Simulation summary

1. orthorhombic YbCmS3 (space group Cmcm, no. 63): DFT (r2SCAN) net moment 6.07 μB per formula unit, magnetisation 0.62 T, spin polarisation at Fermi level 79 %
2. cubic Cs2NaCmF6 (space group Fm-3m, no. 225): DFT (r2SCAN) net moment 7 μB per formula unit, magnetisation 0.42 T